compound, space group, theory, remark, result
CuErGe, P6_3mc, r2SCAN meta-GGA, other calculations of this phase find no net moment, magnetic moment 2.91 μB/formula unit
Ta5Si3As, P-1, r2SCAN+rVV10, -, total magnetic moment per formula unit 0.00 μB
UNCl, P4/nmm, HSE06 hybrid DFT, other calculations of this phase find no net moment, total spin moment per formula unit 2.00 μB
MoO2, C2/m, OFR2, -, magnetic moment per formula unit 2.00 μB
Co3N, P-6m2, WC, another spin order may be lower, total spin moment 3.67 μB per formula unit
TiMnCuBe3, R3m, r2SCAN meta-GGA, -, magnetic moment 0.00 μB per formula unit
Mo3Ni2O8, P6_3mc, DFT (PBE), in its own antiferromagnetic order, total spin moment 0.00 μB/formula unit
Mn5Br6Cl6, P1, r2SCAN+rVV10, -, total spin moment 23.00 μB per formula unit
Ta2Hf6BaSb4S24, P-1, r2SCAN meta-GGA, -, total moment μ_tot 0.00 μB per formula unit
AlMn2Si2, C2/m, r2SCAN meta-GGA, -, magnetic moment per formula unit 0.00 μB
Ag5PtLa6, Cmmm, r2SCAN meta-GGA, -, total magnetic moment per formula unit 0.00 Bohr magnetons
Zn2Ag9K, I4_1/amd, r2SCAN meta-GGA, -, magnetic moment per formula unit 0.00 μB